{"compound": "Al4PAs2Sb", "space_group": "Amm2", "method": "GFN1-xTB (tight binding)", "min. optical phonon freq. at Γ (imag. as negative) [cm^-1]": -47.22}
{"compound": "RaBaPt2Si2(1 0 1) surface", "space_group": "P21", "method": "r2SCAN meta-GGA", "workfunction [eV]": 2.03}
{"compound": "SrMg2In", "space_group": "Cmcm", "method": "r2SCAN meta-GGA", "ΔEf [eV atom⁻¹]": -0.30}
{"compound": "TaRhPt2", "space_group": "Pmmn", "method": "GGA-PBE", "atomic volume [Å3/atom]": 15.5}
{"compound": "TlIrI6", "space_group": "R-3m", "method": "HSE06 hybrid DFT", "theoretical energy band gap [eV]": 0.88}
{"compound": "LiOH·H2O", "space_group": "Cmc21", "method": "optB86b-vdW", "E_exf [meV Å⁻²]": 24.5}
{"compound": "Sr3CrO5", "space_group": "P4/mmm", "method": "r²SCAN+U", "largest site-resolved magnetic moment [μ_B]": 1.61, "μ_0M_s [T]": 0.00, "ferromagnetic stabilization energy relative to the lowest competing magnetic order [meV per magnetic atom]": -29}
{"compound": "Y6B7F6", "space_group": "Amm2", "system": "compare: mixture", "method": "RPBE against the same mixture", "ΔE_RPBE vs. competing-phase mixture [meV atom⁻¹]": 62}
{"compound": "GaAlP2", "space_group": "P-4m2", "method": "PET-MAD-S 1.6 (machine-learned potential)", "average lattice thermal conductivity at room temperature [W/(m·K)]": 48.76, "phonon thermal conductivity κph in the plane normal to c at room temperature [W/(m·K)]": 53.56, "lattice thermal conductivity parallel to c (300 K) [W/(m·K)]": 39.15, "lattice thermal conductivity (κxx + κyy + κzz)/3 at room temperature with one isotope per element [W/(m·K)]": 50.14}
{"compound": "Mg2SiO4", "space_group": "Fd-3m", "method": "GGA-PBEsol", "electron effective mass [m_e]": 0.38}
{"compound": "BaSn4Te5", "space_group": "I4/m", "method": "r²SCAN+rVV10", "total magnetic moment per atom [μ_B/atom]": 0.00}
{"compound": "SnS2", "space_group": "P-31c", "method": "r²SCAN+rVV10", "ΔEf [eV atom⁻¹]": -0.51, "lab value": "SnS2 (P-3m1): formation enthalpy -167 kJ/mol, or -0.577 eV/atom (298 K)"}
{"compound": "rock-salt ThC", "space_group": "Fm-3m", "method": "r²SCAN+rVV10", "shear modulus [GPa]": 79, "Young modulus [GPa]": 200}
{"compound": "TaNbVN3", "space_group": "P3m1", "system": "Ta-site Sb, 1 in 4", "method": "GGA-PBEsol", "DOS within ~0.4 eV of EF [states/eV per atom]": 0.113}
{"compound": "litharge (PbO)", "method": "HSE06+D3", "ΔEf [eV atom⁻¹]": -1.05, "lab value": "formation enthalpy -219 kJ/mol (litharge (red), 298.15 K)"}
{"compound": "CeCu2P2", "space_group": "P-3m1", "system": "temperature: 600, carriers: holes, doping: 21", "method": "r2SCAN meta-GGA", "relative contribution of polar optical phonons to hole scattering in the pure crystal at 600 K [%]": 77, "deformation potential constant for holes [eV]": 1.1, "ε∞ (AMSET input)": 29.3, "static dielectric constant used in AMSET": 37.9, "ħω_po [meV]": 29}
{"compound": "Cu2Se", "space_group": "P43212", "method": "r2SCAN meta-GGA", "ΔEf [eV atom⁻¹]": -0.10, "lab value": "Cu2Se (α): formation enthalpy -59.3 kJ/mol (298.15 K, direct synthesis calorimetry)"}
{"compound": "NaNSiO", "space_group": "R3m", "method": "r2SCAN meta-GGA", "atomic volume [Å3/atom]": 16.3}
{"compound": "V3O5", "space_group": "Cmc21", "method": "r²SCAN+U", "theoretical smallest valence-to-conduction band separation at the same k-point [eV]": 0.60, "lab value": "V3O5 (monoclinic, low-temperature, P2/c): optical gap 0.62 eV (below the 430 K transition, optical data)"}
{"compound": "InGaN2", "space_group": "P3m1", "system": "-1.5% uniaxial strain along [11-20], other dimensions held", "method": "GGA-PBEsol", "min. optical phonon freq. at Γ (imag. as negative) [cm^-1]": 103.0}
{"compound": "BaAgCuS2", "space_group": "I-4m2", "method": "r2SCAN meta-GGA", "remark": "without LO-TO splitting", "top zone-centre optical mode [cm^-1]": 276}
{"compound": "Na3YLu2S6", "space_group": "C2/m", "method": "PET-OMAD-S (machine-learned potential)", "atomic volume [Å3/atom]": 21.5}
{"compound": "K2FeGeTe4", "space_group": "I-42m", "method": "r2SCAN meta-GGA", "D_calc [g cm⁻³]": 4.54, "cohesive energy per atom [eV atom⁻¹]": 3.01}
{"compound": "PdAu", "space_group": "R-3m", "system": "-1% biaxial strain in the (10-10) plane", "method": "PET-OMAD-S (machine-learned potential)", "atomic volume [Å3/atom]": 15.6}